Computed values

crystal	symmetry	method	result
Ni3Na2	C2/m	SOGGA	volume of the conventional unit cell (10 atoms) 165.3 Å³; volume per atom 16.53 Å³
BaTeSe	Imm2	PBEsol	volume of the conventional unit cell 411.1 Å³; number of formula units Z 4; volume per atom 34.26 Å³
Hg3Se2Te	P3m1	WC	volume of the conventional unit cell 371.8 Å³; number of atoms in the cell 12
TiPt4Al	Cmmm	MACE-MPA-0 (machine-learned potential)	volume of the conventional unit cell (12 atoms) 183.3 Å³
tI32-BaGe3	-	r²SCAN	volume of the conventional unit cell 788.2 Å³; number of atoms in the cell 32; volume per atom 24.63 Å³
RuNb2	I4/mmm	r²SCAN	volume of the conventional unit cell 99.16 Å³; number of atoms in the cell 6
ThLi2I6	P-31c	r2SCAN+rVV10	volume of the conventional unit cell (Z = 2) 662.4 Å³
Al2InScN4	Pm	PBEsol	volume of the conventional unit cell 99.32 Å³; number of formula units Z 1; volume per atom 12.41 Å³
CdTe	Cmc21	PBE	volume of the conventional unit cell (8 atoms) 287.5 Å³
SrGe2Se3	Immm	revTPSS	volume of the conventional unit cell 294.1 Å³; number of atoms in the cell 12
NbHf3N4	I4/mmm	HSE12s	volume of the conventional unit cell 180.1 Å³; number of formula units Z 2
Pd2AlSi	P21	r²SCAN	volume of the conventional unit cell (8 atoms) 112.7 Å³
GaIn4N5	P21	r²SCAN	volume of the conventional unit cell 292.6 Å³; number of formula units Z 2
NiSc	Pm-3m	vdW-DF-cx	volume of the conventional unit cell (2 atoms) 30.56 Å³; volume per atom 15.28 Å³
POF	P21	PET-OMat-S+D3(BJ) (machine-learned potential)	volume of the conventional unit cell (Z = 2) 98.08 Å³
W6Nb	C2/m	GFN1-xTB (tight binding)	volume of the conventional unit cell (Z = 2) 234.8 Å³; volume per atom 16.77 Å³